Within r2SCAN+D3(BJ), InGaSTe (P3m1) is found to have a unit-cell volume of 227.1 Å³ and a number of formula units Z of 2.

Within r2SCAN+D3(BJ), AuCl (#138) is found to have a cell volume V (Z = 4) of 195.6 Å³.

Ni<sub>2</sub>B (#140) was studied in HSE06, where its unit cell volume (Z = 4) equals 102.1 Å³ and its volume per atom equals 8.505 Å³.

wurtzite GaP (P63mc) was studied in PBE+D3(BJ), where its unit cell volume equals 81.18 Å³ and its number of atoms in the cell equals 4.

ZrSi3O8 (P2/m) was studied in PBEsol, where its volume of the conventional unit cell (Z = 1) equals 108.3 Å³ and its volume per atom equals 9.025 Å³.

Within HSE06+D3, ZnInAsS (R3m) is found to have a cell volume V (hexagonal axes, 12 atoms) of 282.2 Å³.

Co<sub>3</sub>Ag (#139) was studied in PBE, where its cell volume V equals 100.8 Å³ and its number of atoms in the cell equals 8.

BaNi (#194) was studied in HSE06, where its unit cell volume (4 atoms) equals 109.6 Å³.